- monoclinic Ba$_{2}$O$_{5}$Y$_{2}$ (space group No. 12), (100) surface, terminated by O over Ba: r2SCAN surface energy 0.57 J/m²
- RbBeInF6 (space group P21/m): r2SCAN quadrupole coupling size (Be) 0.170 MHz, highest NQR line (Be) 0.092 MHz, field gradient Vzz (In) -4.76 ×10²¹ V/m², field gradient's asymmetry (In) 0.37, quadrupole coupling size (In) 88.9 MHz, highest NQR line (In) 14.7 MHz
- orthorhombic N$_{5}$NbSr$_{5}$ (space group No. 57), at 300 K: r2SCAN lattice thermal conductivity 2.6 W/(m K), isotopically pure lattice thermal conductivity 2.6 W/(m K), lattice thermal conductivity in 100 nm grains 2.0 W/(m K), lattice thermal diffusivity 1.4 mm²/s, isochoric heat capacity 1.84 MJ/(m³ K), heat capacity weighted anharmonic linewidth percent of frequency 2.7
- NbV4W (space group F-43m): r2SCAN (remark: metallic, and in good metals electrons carry most of the heat) bulk over shear modulus 2.63, longitudinal sound speed 6.09 km/s, transverse sound speed 3.06 km/s, mean sound speed 3.43 km/s, Debye temperature 419 K, minimum lattice thermal conductivity 1.1 W/(m K)
- V2W4Mo3 (space group P-3m1): r2SCAN field gradient Vzz (V) 0.35 ×10²¹ V/m², field gradient's asymmetry (V) 0.00, quadrupole coupling size (V) 0.437 MHz, highest NQR line (V) 0.094 MHz
- TaNb5C4 (space group C2/m): r2SCAN elastic constant (C44) 156 GPa, elastic constant (C55) 112 GPa, elastic constant (C66) 131 GPa, elastic constant (C15) -1.1 GPa, elastic constant (C25) -5.2 GPa, elastic constant (C35) 9.6 GPa
- hexagonal Ge$_{3}$Mg$_{6}$Sr$_{2}$ (space group No. 189): r2SCAN states at the Fermi level 0.29 per eV per atom
- HfAl₄GeSb (space group No. 25): r2SCAN energy above competing phases 184 meV/atom, cohesive energy 4.02 eV/atom, states at Fermi level 0.38 per eV per atom
- tetragonal Cs$_{3}$NbO$_{8}$ (space group No. 121): PBEsol+DMFT largest lasting moment of a d shell in the paramagnet 0.000 μB, largest instantaneous moment of a d shell 1.301 μB
- monoclinic Ca$_{2}$O$_{6}$RhTi (space group No. 14), at 600 K: r2SCAN lattice thermal conductivity (a) 3.1 W/(m K), lattice thermal conductivity (b) 3.2 W/(m K), lattice thermal conductivity (c) 3.5 W/(m K)
- orthorhombic AuLaPtSr (space group No. 38): r2SCAN states at the Fermi level per eV per atom of its element (Sr 4d) 0.55, states at the Fermi level per eV per atom of its element (La 5d) 1.22, states at the Fermi level per eV per atom of its element (La 4f) 0.11, states at the Fermi level per eV per atom of its element (Pt 5d) 0.13, states at the Fermi level per eV per atom of its element (Au 5d) 0.048
- wurtzite-derived BeN$_{2}$Si, nitrogen-on-silicon antisite defect: HSE06 transition level above valence band (+1/0) 2.80 eV, transition level below conduction band (+1/0) 3.70 eV, transition level above valence band (0/-1) 3.40 eV, transition level below conduction band (0/-1) 3.11 eV, transition level above valence band (-1/-2) 4.61 eV, transition level below conduction band (-1/-2) 1.89 eV
- rhombohedral Mo$_{2}$Ta$_{5}$ (space group No. 166), (0001) surface, 13.0 Å film: r2SCAN mean distance to the nearest neighbour 2.682 Å, distance between the film's outermost nuclei 11.64 Å, shortest distance between two atoms 2.605 Å
- rhombohedral HgMg$_{4}$S$_{5}$ (space group No. 166): MACE-MPA-0 (machine-learned potential) formation energy -1.11 eV per atom
- monoclinic CaMgO$_{6}$Ti$_{2}$ (space group No. 15): r²SCAN shifted to the HSE06 gap onset of direct absorption at 1 per μm 5.47 eV, calculated onset above band gap 0.06 eV, onset of direct absorption at 10 per μm 5.54 eV, direct absorption at 589 nm 0.00 per μm, efficiency of an ideal solar cell 0.5 μm thick by direct absorption 0.0 %
- triclinic MgNa$_{4}$Ni$_{4}$O$_{10}$ (space group No. 1): r²SCAN+U shifted to the HSE06 gap calculated onset above band gap 0.19 eV, onset of direct absorption at 10 per μm 2.40 eV, direct absorption at 589 nm 1.4 per μm, efficiency of an ideal solar cell 0.5 μm thick by direct absorption 19.6 %
- cubic YNiBi(100)/cubic SnF$_{3}$(100) heterointerface: r²SCAN+rVV10 with HSE06 band edges valence offset (film less substrate) 3.80 eV, conduction offset (film less substrate) 0.05 eV
- orthorhombic AlSi$_{2}$Y$_{3}$ (space group No. 62): r2SCAN magnetic moment 0.08 μB per atom
- orthorhombic LuNbO$_{4}$ (space group No. 63): SevenNet-0 (machine-learned potential) volume 16.1 Å³ per atom
- monoclinic AgCd$_{2}$Cl$_{8}$Tl (space group No. 10): r²SCAN+rVV10 band centre from the valence band top (filled shells, Cd 4d) -7.74 eV, electrons per atom (filled shells, Cl 3p) 5.5, band centre from the valence band top (filled shells, Cl 3p) -2.70 eV
- monoclinic F$_{12}$PbTl$_{2}$V$_{3}$ (space group No. 12): HSE06 sizes of the largest moments within atomic spheres (V) 1.89 μB
- orthorhombic Au$_{5}$CdSc$_{6}$ (space group No. 65), (010) surface: r2SCAN work function 3.67 eV
- SrMgCoGa2 (space group P4/mmm): r2SCAN (remark: doubtful) formation energy -0.26 eV per atom
- tetragonal MnPd$_{2}$Pt$_{5}$ (space group No. 139): PBEsol current weighted mean free path at 300 K 10 nm, currents spin polarisation towards the majority 29 %